Calculated properties

r2SCAN run on Y2Zn16Ga (space group R3m) finished: Y 4d partial density of states at the Fermi level per eV per Y atom = 0.51, Zn 3d partial density of states at the Fermi level per eV per Zn atom = 0.005, Ga 4s partial density of states at the Fermi level per eV per Ga atom = 0.026, Ga 4p partial density of states at the Fermi level per eV per Ga atom = 0.17
r2SCAN run on Ti2CTe (space group R3m) finished: mean Ti Bader volume = 9.8 Å3, mean C Bader volume = 14.7 Å3, mean Te Bader volume = 26.2 Å3
HSE06 run on CaSnO2S (space group P4mm) finished: computed bandgap energy = 1.8 eV
r2SCAN run on Na3Np2TaN6 (space group C2/m) finished: total spin moment (SOC included) = 3.74 μB per formula unit
r2SCAN run on Hf3ZrO8 (space group P1) finished: wavenumber ν̃ of the most intense IR line = 393 cm⁻¹, IR intensity of the most intense mode = 2238 km/mol, total IR intensity = 13081 km/mol, highest polar longitudinal optical phonon frequency = 790 cm⁻¹
r2SCAN run on Ca2PtGe3 (space group P6/mmm) finished: averaged Ca self-IFC = 59 N/m, averaged Pt self-IFC = 138 N/m, averaged Ge self-IFC = 137 N/m
r2SCAN run on ScPt6Sb (space group P4/mmm) finished: atomic volume = 16 Å³ per atom
r2SCAN run on Sr2Pt4AgGe3 (space group P-4m2) finished: ρλ along the worst axis = 24.3 ×10⁻¹⁶ Ω m²
r2SCAN run on BiMgO3 (space group R3) (remark: signs depend on the cell's orientation) finished: purely electronic Pockels coefficient r33 = -1.85 pm/V, purely electronic Pockels coefficient r51 = 1.13 pm/V, purely electronic Pockels coefficient r41 = 0.00 pm/V, purely electronic Pockels coefficient r11 = -1.48 pm/V, purely electronic Pockels coefficient r13 = 1.01 pm/V, purely electronic Pockels coefficient r22 = -0.18 pm/V
r2SCAN shifted to the HSE06 gap run on K3ErV2O8 (space group P-3m1) (remark: 4f levels left out) finished: photon energy at which the direct absorption coefficient reaches 1 μm⁻¹ = 5.10 eV, computed excess of the optical onset over the energy gap = 0.12 eV, photon energy at which the direct absorption coefficient reaches 10 μm⁻¹ = 5.39 eV, direct absorption coefficient at 589 nm = 0.00 per μm, photovoltaic efficiency limit of a 0.5 μm film from direct optical transitions = 0.0 %
r2SCAN+U run on Sr6YMn(BO3)6 (space group P-1) finished: total magnetic moment per atom = 0.1 μB per atom
r2SCAN+rVV10 run on Fr2CuAmCl6 (space group Fm-3m) finished: atomic volume = 29 Å³ per atom